Simulation summary

## CoFe (I4_1/amd)
PBEsol results
volume of the conventional unit cell (8 atoms): 86.42 Å³

## YAlC (Cmcm)
optB86b-vdW results
unit cell volume: 194.3 Å³
number of formula units Z: 4

## ScIn3F6 (I4/m)
r²SCAN results
cell volume V: 369.0 Å³
number of atoms in the cell: 20

## C54 TiSi2 (Fddd)
revPBE results
unit cell volume: 343.5 Å³
number of formula units Z: 8